Computed values

Calculations on Li₂PuF₆ (P-31m) with r2SCAN meta-GGA yield a heat of formation of -3.6 eV atom⁻¹. With r2SCAN+rVV10, we obtain for C₁₉H₁₀BrCl₃O (P-1) a heat of formation of 0.0 eV atom⁻¹. Calculations on CoCu₂Al₂ (I4mm) with r2SCAN meta-GGA yield a heat of formation of -0.2 eV atom⁻¹. With BEEF-vdW, we obtain for AlSiO₃ (P-31m) a heat of formation of -2.7 eV atom⁻¹. With r2SCAN+rVV10, we obtain for CsKCuAs (P2₁/m) a heat of formation of -0.4 eV atom⁻¹. Calculations on PbBiSe₃ (Cm) (NM calculation) with r2SCAN+rVV10 yield a heat of formation of -0.4 eV atom⁻¹. With r2SCAN+SOC, we obtain for BeZnGe2As4 (I-42m) (remark: doubtful: it includes the strain energy of another functional's geometry) a heat of formation of -0.2 eV atom⁻¹. With r2SCAN+U+rVV10, we obtain for NiZrBr6 (P-31m) a heat of formation of -1.2 eV atom⁻¹. Calculations on Rb₂NaLi₂ReO₆ (C2/m) with r2SCAN meta-GGA yield a heat of formation of -1.9 eV atom⁻¹. With HSE06 hybrid DFT, we obtain for Ru₂NiAl₃ (P4/mmm) a heat of formation of -0.9 eV atom⁻¹. Calculations on ScSn₂TaO₆ (Amm2) with r2SCAN meta-GGA yield a heat of formation of -2.5 eV atom⁻¹. With DFT (PBEsol), we obtain for BaSr₂InO (P4/mmm) a heat of formation of -1.3 eV atom⁻¹. Calculations on BaPd₂Au (R-3m) with r2SCAN meta-GGA yield a heat of formation of -0.6 eV atom⁻¹. Calculations on Ca₂NiRh₃Sb₄ (P-4m2) with r2SCAN meta-GGA yield a heat of formation of -0.7 eV atom⁻¹. Calculations on rock-salt neptunium bismuthide with DFT (PBEsol) yield a heat of formation of 0.4 eV atom⁻¹. Calculations on VMo3S7Se (P3m1) with r2SCAN+D3(BJ) yield a heat of formation of -1.0 eV atom⁻¹.